Calculated properties

Within r²SCAN, rhombohedral RaGaGe₃H (No. 160) is found to have a unit cell volume (hexagonal axes, Z = 3) of 412.4 Å³.
Within r²SCAN+rVV10, trigonal ZnAs₂ (No. 164) is found to have a unit cell volume (3 atoms) of 55.80 Å³.
tetragonal Pb₂ZnF₆ (No. 139) was studied in PBE, where its volume of the unit cell (Z = 2) equals 262.2 Å³ and its volume per atom equals 14.57 Å³.
Al7P5As2 (R3m) was studied in GFN1-xTB (tight binding), where its conventional cell volume (hexagonal axes) equals 902.2 Å³, its number of formula units Z equals 3 and its volume per atom equals 21.48 Å³.
Within r²SCAN, monoclinic W₃Pb (No. 12) is found to have a cell volume V (Z = 40) of 3133 Å³ and a volume per atom of 19.58 Å³.
orthorhombic Ca₃InNSb₂ (No. 71) was studied in MACE-MPA-0 (machine-learned potential), where its volume of the conventional unit cell equals 351.1 Å³ and its number of formula units Z equals 2.
MgLuCu2 (Fm-3m) was studied in LDA, where its unit-cell volume equals 258.2 Å³ and its number of atoms in the cell equals 16.
Within PBE, monoclinic CoNiGeSi (No. 11) is found to have a unit-cell volume (8 atoms) of 101.8 Å³ and a volume per atom of 12.73 Å³.
Within r²SCAN+SOC, rhombohedral La₃Zn₃Si₂Ge (No. 155) is found to have a unit cell volume (hexagonal axes) of 615.7 Å³, a number of formula units Z of 3 and a volume per atom of 22.81 Å³.
Within MACE-MPA-0 (machine-learned potential), monoclinic Ga₃YN₄ (No. 8) is found to have a volume of the unit cell (Z = 2) of 211.9 Å³.
Hf2AgCu (P4mm) was studied in r²SCAN+SOC, where its conventional cell volume (Z = 1) equals 71.89 Å³.
trigonal SbSe₂ (No. 164) was studied in r²SCAN+rVV10, where its volume of the conventional unit cell equals 79.62 Å³, its number of formula units Z equals 1 and its volume per atom equals 26.54 Å³.
Within r²SCAN+rVV10, trigonal RbZnRuCl₆ (No. 149) is found to have a unit cell volume of 245.4 Å³ and a number of atoms in the cell of 9.
BaLu3ZrN5 (R3m) was studied in r²SCAN, where its unit-cell volume (hexagonal axes, Z = 3) equals 432.3 Å³.
D022 TiAl₃ (No. 139) was studied in LAK, where its unit-cell volume (Z = 2) equals 126.6 Å³.
HgCd4Te5 (R3m) was studied in HSE06+D3, where its cell volume (hexagonal axes, 30 atoms) equals 1005 Å³.